Computed values

At the r2SCAN level, BrH2O6RbSe2Zn (P2/c) shows a distance to the next valence band of 0.09 eV.
According to r2SCAN+U, BaV2(P2O7)2 (P-1) has an elastic constant (C45) of 1.5 GPa, an elastic constant (C46) of -1.2 GPa and an elastic constant (C56) of -2.1 GPa.
According to rev-vdW-DF2, a free-standing 2D crystal of S2Zr has an electron affinity of 5.63 eV.
At the vdW-DF-cx level, HfO4Pt (Cmmm) (optimized from a Cmmm geometry) (remark: doubtful) shows an electron effective mass of 0.39 electron masses.
At the Boltzmann equation in r2SCAN+rVV10 level, As4PtSe8Tl2 (P-1) (temperature: 300) shows a mean lattice thermal conductivity in r2SCAN with dispersion forces at 300 K of 0.36 W/(m K), a lattice thermal conductivity in its worst direction at 300 K by the Boltzmann equation in r2SCAN of 0.21 W/(m K), a ratio of the best direction's lattice thermal conductivity to the worst's at 300 K by the Boltzmann equation in r2SCAN of 2.45, a mean width of the phonons, as a share of their frequency, at 300 K by the Boltzmann equation in r2SCAN of 4.97 % and a share of the lattice thermal conductivity that is tunnelling between modes at 300 K by the Boltzmann equation in r2SCAN of 33.83 %.
According to r2SCAN+rVV10, GaTe (R-3m) has an energy above hull of 6 meV/atom, a cohesive energy of 3.18 eV/atom, a density of 5.39 g/cm³ and a formation energy with spin-orbit coupling of -0.403 eV/atom. Measurements on GaTe (C2/m) find a formation enthalpy of -78.8 kJ/mol, or -0.40835 eV/atom (298 K, calorimetry). Measurements on GaTe (monoclinic, C2/m) find a density of 5.44 g/cm³.
At the r2SCAN+U level, Mg30ZnFeO32 (P4/mmm) shows a mean phonon frequency (Mg) of 350 cm-1, a mean phonon frequency (Zn) of 184 cm-1, a mean phonon frequency (Fe) of 232 cm-1 and a mean phonon frequency (O) of 445 cm-1.
At the HSE06 level, interstitial Na in amorphous SrTiO3 (remark: this method missed its lab check; a learned potential made the glass; only 2 of 6 sites gave a value) shows a standard deviation over sites of the vertical level above valence band (charge 0 to +1) of 0.27 eV.